{"formula": "CdCON2H4Cl2", "sg": "P-1", "xc": "r2SCAN+rVV10 and r2SCAN", "electron Frohlich coupling": 2.71, "electron polaron binding [meV]": 109, "electron polaron mass [m_e]": 1.0, "mean longitudinal polar phonon [meV]": 39}
{"formula": "In1 La5 Te8", "sg": "I-4", "xc": "r2SCAN+rVV10 and r2SCAN", "electron Frohlich coupling": 0.962, "electron polaron binding [meV]": 17, "electron polaron mass [m_e]": 0.68, "hole Frohlich coupling": 1.01, "hole polaron binding [meV]": 18, "hole polaron mass [m_e]": 0.73}
{"formula": "N2 Sr2 Zn1", "sg": "I4/mmm", "xc": "r2SCAN", "electron Frohlich coupling": 1.33, "electron polaron binding [meV]": 61, "electron polaron mass [m_e]": 0.48, "hole Frohlich coupling": 2.16, "hole polaron binding [meV]": 104, "hole polaron mass [m_e]": 2.1}
{"formula": "Ag5 Bi1 F8", "sg": "I-4", "xc": "r2SCAN", "electron Frohlich coupling": 6.56, "mean longitudinal polar phonon [meV]": 35}
{"formula": "beta-FeP4", "xc": "r2SCAN", "electron Frohlich coupling": 0.180, "electron polaron binding [meV]": 8.5, "hole Frohlich coupling": 0.224, "hole polaron binding [meV]": 11, "hole polaron mass [m_e]": 1.0, "mean longitudinal polar phonon [meV]": 47}
{"formula": "Ba2SrSc2O6", "sg": "I4/mmm", "xc": "r2SCAN", "electron Frohlich coupling": 4.45, "electron polaron binding [meV]": 268, "hole Frohlich coupling": 4.24, "hole polaron binding [meV]": 256, "mean longitudinal polar phonon [meV]": 58}
{"formula": "Ba2 Bi1 O6 Y1", "sg": "C2/m", "xc": "r2SCAN", "electron Frohlich coupling": 2.19, "electron polaron binding [meV]": 119, "electron polaron mass [m_e]": 0.78, "mean longitudinal polar phonon [meV]": 53}
{"formula": "Ag2 S1 Se2 Te1", "sg": "Cc", "xc": "r2SCAN+rVV10 and r2SCAN", "electron Frohlich coupling": 0.584, "electron polaron binding [meV]": 10, "hole Frohlich coupling": 0.528, "hole polaron binding [meV]": 9.0, "hole polaron mass [m_e]": 0.45, "mean longitudinal polar phonon [meV]": 17}
{"formula": "CuGa3As2Te2", "sg": "P-4m2", "xc": "r2SCAN+rVV10 and r2SCAN", "electron Frohlich coupling": 0.051, "electron polaron binding [meV]": 1.5, "electron polaron mass [m_e]": 0.051, "hole Frohlich coupling": 0.129, "hole polaron binding [meV]": 3.9, "hole polaron mass [m_e]": 0.32}
{"formula": "Mg2SnSe4", "sg": "Pnma", "xc": "r2SCAN+rVV10 and r2SCAN", "electron Frohlich coupling": 1.04, "electron polaron binding [meV]": 35, "electron polaron mass [m_e]": 0.56, "hole Frohlich coupling": 1.73, "hole polaron binding [meV]": 58, "hole polaron mass [m_e]": 2.5}
{"formula": "Ba3 C1 Cl4 O3", "sg": "Pnma", "xc": "r2SCAN", "electron Frohlich coupling": 5.68, "mean longitudinal polar phonon [meV]": 28}
{"formula": "Li2HfO3", "sg": "C2/c", "xc": "r2SCAN", "electron Frohlich coupling": 2.89, "electron polaron binding [meV]": 222, "electron polaron mass [m_e]": 1.4, "hole Frohlich coupling": 4.41, "hole polaron binding [meV]": 355, "mean longitudinal polar phonon [meV]": 75}